Simulation summary

| crystal | symmetry | functional | result |
|---|---|---|---|
| CuSnO2 (copper tin oxide) | P4mm, tetragonal | PBE+D3(BJ) | conventional cell volume (4 atoms) 61.14 Å³; volume per atom 15.28 Å³ |
| InAlO3 (indium aluminum oxide) | R3c, rhombohedral | PBE | conventional cell volume (hexagonal axes, Z = 6) 317.7 Å³; volume per atom 10.59 Å³ |
| intermetallic CsAu | Fm-3m, cubic | PBE | conventional cell volume (Z = 4) 410.4 Å³ |
| Au8Mg3 | C2/m | AM05 | conventional cell volume 376.9 Å³; number of formula units Z 2 |
| intermetallic Ni3Ag3Sn2 | Pm, monoclinic | PBEsol | conventional cell volume (8 atoms) 123.2 Å³ |
| SiGeN2O | P21, monoclinic | LDA | conventional cell volume 126.1 Å³; number of formula units Z 2 |
| Y2C electride | - | r2SCAN | conventional cell volume (hexagonal axes) 208.4 Å³; number of formula units Z 3 |
| Pb2Cd2S3Te | Pm, monoclinic | HSE06 | conventional cell volume 244.6 Å³; number of formula units Z 1 |
| AgF2H | R-3m, rhombohedral | PBEsol | conventional cell volume (hexagonal axes, Z = 3) 165.8 Å³ |
| CoTaN2 (cobalt tantalum nitride) | P63/mmc, hexagonal | r2SCAN | conventional cell volume 79.84 Å³; number of atoms in the cell 8 |
| SnSi3CGe3 | Cm, monoclinic | PBE | conventional cell volume (Z = 2) 322.6 Å³ |
| Ta4Ni17Te4 | P4mm | r2SCAN | conventional cell volume (25 atoms) 360.8 Å³ |
| AgGaSeS | Pc, monoclinic | r2SCAN | conventional cell volume (Z = 4) 371.2 Å³ |
| TiGaH6 (titanium gallium hydride) | R-3m, rhombohedral | SevenNet-0 (machine-learned potential) | conventional cell volume (hexagonal axes, Z = 3) 140.7 Å³ |
| Pb4Cd2Se3Te3 | Cm | SevenNet-l3i5 (machine-learned potential) | conventional cell volume 729.9 Å³; number of formula units Z 2 |
| HfMo2N2 (hafnium molybdenum nitride) | Immm, orthorhombic | HISS+SOC | conventional cell volume (Z = 2) 116.7 Å³ |